Computed values

Compound & Symmetry & Theory & Remark & Result \\
\hline
orthorhombic RaRhAl4 & Pmma & r²SCAN & - & cell volume V 270.7 Å³; number of atoms in the cell 12 \\
tetragonal TiNiC2 & P4/nmm & HSE & - & conventional cell volume (Z = 2) 73.32 Å³ \\
fluorite-type AuGa2 & - & r²SCAN & - & cell volume 228.1 Å³; number of formula units Z 4 \\
hexagonal lanthanum oxide & P-3m1 & DFT-LDA & - & cell volume V (Z = 1) 77.92 Å³; volume per atom 15.58 Å³ \\
Th3Sb2As2 & I213 & r²SCAN+rVV10 & - & unit cell volume (28 atoms) 765.8 Å³; volume per atom 27.35 Å³ \\
tetragonal ZnGa2SiO6 & P4_2/nmc & r²SCAN & - & unit cell volume 406.8 Å³; number of formula units Z 4 \\
Lu2O3 & P6/mmm & GGA-PBEsol & - & unit-cell volume (5 atoms) 83.00 Å³ \\
BaAg2MoS4 & I222 & r²SCAN & not the ground state & unit cell volume 390.9 Å³; number of atoms in the cell 16 \\
tetragonal NiIrPt & P4mm & r²SCAN & - & unit cell volume 80.82 Å³; number of atoms in the cell 6 \\
tetragonal TaIrAl & I4mm & r²SCAN+D3(BJ) & - & unit cell volume 89.95 Å³; number of formula units Z 2 \\
trigonal Ta3Au2C & P3m1 & r²SCAN & - & unit cell volume (6 atoms) 95.88 Å³; volume per atom 15.98 Å³ \\
orthorhombic nickel monoboride & Cmcm & r²SCAN+rVV10 & - & cell volume V (8 atoms) 62.80 Å³ \\
Dy2CoSi2 & C2/m & GGA-PBE & - & cell volume V (20 atoms) 375.6 Å³; volume per atom 18.78 Å³ \\
NpSeS & Cmcm & r²SCAN & - & cell volume V (36 atoms) 864.4 Å³ \\
Ba2IrCu & R3m & GGA-PBEsol & - & conventional cell volume (hexagonal axes) 401.8 Å³; number of atoms in the cell 12 \\
hexagonal MoReTe4 & P-6m2 & rev-vdW-DF2 & - & conventional cell volume 154.6 Å³; number of atoms in the cell 6 \\
rhombohedral SrMgAgZn & R3m & r²SCAN & - & unit cell volume (hexagonal axes) 311.9 Å³; number of atoms in the cell 12; volume per atom 25.99 Å³ \\
tetragonal Ag4MgSnTe4 & P4mm & HSEsol & - & unit cell volume (10 atoms) 242.9 Å³ \\
monoclinic CsLi17Nb18O36 & Pm & r²SCAN & - & volume of the unit cell 726.5 Å³; number of formula units Z 1; volume per atom 10.09 Å³ \\
BAs & P63/mmc & rev-vdW-DF2 & - & cell volume 72.85 Å³; number of atoms in the cell 4 \\
orthorhombic CaPd2Zn5 & Immm & r²SCAN & - & cell volume V (16 atoms) 279.7 Å³ \\
cubic Rh3Ga & Pm-3m & MS0 & - & unit cell volume 54.51 Å³; number of formula units Z 1 \\
cubic LaScIr4 & F-43m & optB88-vdW & - & unit cell volume (Z = 4) 437.8 Å³; volume per atom 18.24 Å³ \\
monoclinic C5H4I2OS2 & C2/c & HSE06+D3(BJ) & - & conventional cell volume 886.9 Å³; number of atoms in the cell 56; volume per atom 15.84 Å³ \\
YTiO3F & C2/m & r²SCAN & - & cell volume V 325.2 Å³; number of formula units Z 4; volume per atom 13.55 Å³ \\
trigonal AuPdSn2 & P-31m & PET-OMat-S (machine-learned potential) & - & conventional cell volume 265.7 Å³; number of atoms in the cell 12; volume per atom 22.14 Å³ \\
orthorhombic Mn2Ni2N & Cmmm & GGA-PBE & - & conventional cell volume 107.1 Å³; number of atoms in the cell 10 \\
orthorhombic Zr2SeS & Ama2 & GFN1-xTB (tight binding) & - & unit-cell volume 678.2 Å³; number of atoms in the cell 32 \\
InAl2Sb3 & Amm2 & r²SCAN+rVV10 & - & cell volume 767.5 Å³; number of formula units Z 4 \\
YNiGa & Pnma & r²SCAN & - & unit-cell volume 213.8 Å³; number of formula units Z 4 \\
tetragonal LaNiSi & I4_1md & r²SCAN & - & volume of the unit cell (12 atoms) 245.2 Å³ \\
tetragonal ZrNb5Ir2 & P-4m2 & GGA-PBEsol & - & volume of the conventional unit cell (Z = 1) 136.3 Å³ \\